CaSn2 [R-3m]
functional: r²SCAN
volume of the unit cell (hexagonal axes): 284.0 Å³
number of formula units Z: 3

MoAs2 [C2/m]
functional: r²SCAN
volume of the unit cell (12 atoms): 203.5 Å³

Ni3 Sc2 [No. 64]
functional: r2SCAN+rVV10
volume of the unit cell: 295.8 Å³
number of formula units Z: 4
volume per atom: 14.79 Å³

Br1 Cl1 Tl2 [No. 166]
functional: PET-OMAD-S (machine-learned potential)
volume of the unit cell (hexagonal axes): 400.3 Å³
number of formula units Z: 3

Bi1 Pr1 Se3 [No. 63]
functional: GGA-PBEsol
volume of the unit cell (Z = 4): 540.7 Å³
volume per atom: 27.03 Å³

CaScAlSiO6 [P21/c]
functional: r²SCAN
volume of the unit cell (Z = 4): 468.0 Å³

Li5 P1 S1 [No. 123]
functional: PET-MAD-S 1.6+D3(BJ) (machine-learned potential)
volume of the unit cell: 95.81 Å³
number of formula units Z: 1

Ag1 Ga2 Pt2 [No. 164]
functional: rev-vdW-DF2
volume of the unit cell: 86.73 Å³
number of formula units Z: 1
volume per atom: 17.35 Å³

Cu1 Ti3 [No. 123]
functional: GGA-PBEsol
volume of the unit cell (4 atoms): 60.90 Å³
volume per atom: 15.23 Å³

Au2 Ga1 In1 Te4 [No. 121]
functional: HSE
volume of the unit cell (16 atoms): 506.7 Å³
volume per atom: 31.67 Å³

Bi1 S6 Sb3 [No. 11]
functional: MACE-MPA-0 (machine-learned potential)
volume of the unit cell: 527.6 Å³
number of atoms in the cell: 20
volume per atom: 26.38 Å³

spinel Ni3O4
functional: PET-OMat-S (machine-learned potential)
volume of the unit cell (Z = 8): 574.2 Å³
volume per atom: 10.25 Å³

Mg6 N2 P1 Sb1 [No. 225]
functional: r²SCAN
volume of the unit cell (Z = 4): 614.8 Å³

K1 Sc1 Te2 [No. 166]
functional: MS1
volume of the unit cell (hexagonal axes, 12 atoms): 400.2 Å³
volume per atom: 33.35 Å³

Ca2PbZrO6 [R-3]
functional: r²SCAN
volume of the unit cell (hexagonal axes, Z = 6): 843.0 Å³
volume per atom: 14.05 Å³

Bi1 Lu2 O2 [No. 164]
functional: HSE
volume of the unit cell: 92.10 Å³
number of atoms in the cell: 5
volume per atom: 18.42 Å³

Cd4 S1 Se3 [No. 31]
functional: r2SCAN+rVV10
volume of the unit cell: 440.3 Å³
number of atoms in the cell: 16
volume per atom: 27.52 Å³

Pb2Pa2O7 [Cmmm]
functional: r²SCAN
volume of the unit cell: 340.6 Å³
number of atoms in the cell: 22
volume per atom: 15.48 Å³

Rh4Cu5 [I4/mmm]
functional: LDA
volume of the unit cell: 219.4 Å³
number of atoms in the cell: 18
volume per atom: 12.19 Å³

ruthenium(IV) oxide [No. 136]
functional: SevenNet-0 (machine-learned potential)
volume of the unit cell (6 atoms): 64.80 Å³

Li4 O4 W1 [No. 87]
functional: GGA-PBEsol
volume of the unit cell (18 atoms): 183.0 Å³

Zr2CH [No. 166]
functional: PET-OMat-S (machine-learned potential)
volume of the unit cell (hexagonal axes, Z = 3): 154.5 Å³

Br6 Cs2 Pb1 Sn1 [No. 123]
functional: SevenNet-l3i5 (machine-learned potential)
volume of the unit cell (10 atoms): 422.3 Å³

SnSi7C8 [Pm]
functional: GGA-PBEsol
volume of the unit cell (16 atoms): 175.5 Å³
volume per atom: 10.97 Å³